DFT results

At the r2SCAN meta-GGA level, O6 Ru1 Ti2 (space group Pbcn) shows a cell volume V of 373.0 Å³, a number of formula units Z of 4 and a volume per atom of 10.36 Å³. At the PET-OMat-S (machine-learned potential) level, Be12Hf (space group I4/mmm) shows a cell volume V of 233.3 Å³ and a number of atoms in the cell of 26. At the MACE-MPA-0 (machine-learned potential) level, In1 K1 O1 S1 (space group Pmm2) shows a cell volume V of 98.83 Å³ and a number of formula units Z of 1. At the optB86b-vdW level, Br4 In3 Tl1 (space group Pmm2) shows a cell volume V (Z = 1) of 257.6 Å³. According to PET-OMAD-S (machine-learned potential), β1-NiZn (space group P4/mmm) has a cell volume V of 22.97 Å³ and a number of atoms in the cell of 2. At the r2SCAN meta-GGA level, Cr1 O1 P1 Si1 (space group P4/nmm) shows a cell volume V (Z = 2) of 130.3 Å³. At the r2SCAN meta-GGA level, antiperovskite Fe₃PdN shows a cell volume V (Z = 1) of 56.90 Å³ and a volume per atom of 11.38 Å³. According to r2SCAN meta-GGA, La1 O6 Ru1 Sr1 Zn1 (space group P2₁) has a cell volume V (Z = 2) of 247.8 Å³ and a volume per atom of 12.39 Å³. According to PET-OMat-S (machine-learned potential), Si5Ge11 (space group P3m1) has a cell volume V of 362.1 Å³ and a number of formula units Z of 1. According to PET-OMat-S (machine-learned potential), Au2 Cu1 Pd3 Sn6 (space group P-3m1) has a cell volume V (Z = 1) of 256.6 Å³ and a volume per atom of 21.39 Å³. At the r2SCAN meta-GGA level, Cd1 Cu2 Ge1 S2 Se2 (space group Fmm2) shows a cell volume V (Z = 4) of 683.8 Å³. At the r2SCAN+rVV10 level, Cl6 Cs2 Hg1 Sb1 (space group Fm-3m) shows a cell volume V of 1286 Å³ and a number of atoms in the cell of 40. At the r2SCAN+U level, F6 Mo1 Tl1 (space group Immm) shows a cell volume V of 412.5 Å³, a number of formula units Z of 2 and a volume per atom of 25.78 Å³. According to DFT (PBEsol), Pb3HfTi2O9 (space group P4/mmm) has a cell volume V of 190.0 Å³ and a number of atoms in the cell of 15. At the HSE06 hybrid DFT level, Cl2 F2 K2 Pb1 (space group I4/mmm) shows a cell volume V (14 atoms) of 382.1 Å³ and a volume per atom of 27.29 Å³. According to DFT (PBEsol), Al1 C2 Ge1 Ti4 (space group P-6m2) has a cell volume V (8 atoms) of 106.5 Å³. At the DFT (PBE) level, Cu2O (space group Pn-3m) shows a cell volume V of 79.18 Å³ and a number of atoms in the cell of 6. According to DFT (PBEsol), LaLi3Al2 (space group P6/mmm) has a cell volume V (Z = 1) of 122.9 Å³. At the SevenNet-0+D3(BJ) (machine-learned potential) level, Ca1 F1 H1 O1 (space group R3m) shows a cell volume V (hexagonal axes) of 161.8 Å³ and a number of formula units Z of 3. At the r2SCAN meta-GGA level, Al1 Bi1 La2 O6 (space group P4/mmm) shows a cell volume V (Z = 1) of 140.9 Å³ and a volume per atom of 14.09 Å³. At the MS-B86bl level, B2 MgY (space group Pm-3m) shows a cell volume V of 56.18 Å³ and a number of atoms in the cell of 2. According to GAM, Bi2 K2 Mg1 Rb2 (space group R-3m) has a cell volume V (hexagonal axes) of 1144 Å³ and a number of atoms in the cell of 21. According to r2SCAN meta-GGA, Mn5As4 (space group Cmc21) has a cell volume V (36 atoms) of 622.1 Å³. At the PET-OMAD-S (machine-learned potential) level, Pd1 Se2 (space group Pa-3) shows a cell volume V (12 atoms) of 232.7 Å³.